Calculated properties

| Compound | Space group | Case | Method | Result | lab value |
|---|---|---|---|---|---|
| tetragonal LaZrPd6 | P4/mmm, tetragonal | -0.75% axial strain in the [100] direction | rSCAN | density of states within about 0.2 eV of the Fermi energy 0.173 states/eV per atom | - |
| rhombohedral ordered Hg0.75Cd0.25S0.5Se0.5 | R-3m, rhombohedral | lattice fixed to that of Pb3CdS2Se2 | r2SCAN-L | density of states within about 0.2 eV of the Fermi energy 0.567 states/eV per atom | - |
| orthorhombic WCo5PtAl | Amm2, orthorhombic | - | PBEsol | density of states within about 0.2 eV of the Fermi energy 1.179 states/eV per atom; degree of spin polarisation around E_F -16.76 %; maximum local spin moment 0.713 μ_B; magneto-crystalline anisotropy energy per atom (positive values indicate an easy axis) 0.116 meV per atom; magnetocrystalline anisotropy energy density (positive for an easy axis) 1.586 MJ/m³; orbital part of the moment on the most strongly magnetic element 0.028 μ_B | - |
| monoclinic Pt5Sn | C2/m, monoclinic | (1 0 0) surface, 16.7-Å-thick slab | HISS | density of states within about 0.2 eV of the Fermi energy 0.595 states/eV per atom | - |
| rhombohedral Ba2Pt6GeAs | R-3m, rhombohedral | - | r2SCAN | density of states within about 0.2 eV of the Fermi energy 0.399 states/eV per atom | - |
| NbMo2C | Cmcm | on the lattice of NbV2C | r2SCAN+SOC | density of states within about 0.2 eV of the Fermi energy 0.508 states/eV per atom | - |
| CaScAl6 | P4/mmm | - | r2SCAN | density of states within about 0.2 eV of the Fermi energy 0.322 states/eV per atom | - |
| tetragonal Nb2In | I4/mmm, tetragonal | - | MS2 | density of states within about 0.2 eV of the Fermi energy 0.839 states/eV per atom; mean Fermi speed 3.328 10⁵ m/s | - |
| La3Mn2N3P2 | I4/mmm | - | optB88-vdW | density of states within about 0.2 eV of the Fermi energy 0.314 states/eV per atom; degree of spin polarisation around E_F -15.63 %; maximum local spin moment 1.648 μ_B | - |
| VMo2AlN4 | P3m1 | - | MS1 | density of states within about 0.2 eV of the Fermi energy 0.478 states/eV per atom | - |
| Sc3Sn | Pm-3m | - | LDA (VWN) | density of states within about 0.2 eV of the Fermi energy 2.030 states/eV per atom; mean Fermi speed 1.892 10⁵ m/s | - |
| MnGaGe | P4/nmm | - | optB88-vdW | density of states within about 0.2 eV of the Fermi energy 0.629 states/eV per atom; degree of spin polarisation around E_F -58.12 %; maximum local spin moment 1.736 μ_B | ordered moment 1.66 μB (Cu2Sb type, for Mn, M(I) site) |
| hexagonal CaZn2Ga3 | P6/mmm, hexagonal | - | r2SCAN | density of states within about 0.2 eV of the Fermi energy 0.343 states/eV per atom; Drude ħω_p (rms average over x, y and z) 7.542 eV; ω_p (basal plane) 7.521 eV; free-carrier plasma energy in the c direction 7.583 eV; (ρλ)_avg over directions 10.09 10⁻¹⁶ Ω m²; resistivity–mean free path product in the basal plane 10.21 10⁻¹⁶ Ω m² | - |
| Nb3Au | Pm-3n | - | PBEsol | density of states within about 0.2 eV of the Fermi energy 1.432 states/eV per atom; VRH shear modulus G 69.50 GPa; isotropic Young's modulus in the Voigt–Reuss–Hill (VRH) scheme 187.0 GPa; c11 371.5 GPa; c12 117.1 GPa; c44 45.25 GPa | - |
| La4Pt3Au | Pmm2 | - | BEEF-vdW | density of states within about 0.2 eV of the Fermi energy 0.835 states/eV per atom | - |
| rhombohedral MoCu2 | R-3m, rhombohedral | - | r2SCAN+SOC | density of states within about 0.2 eV of the Fermi energy 0.614 states/eV per atom; mean Fermi speed 6.107 10⁵ m/s | - |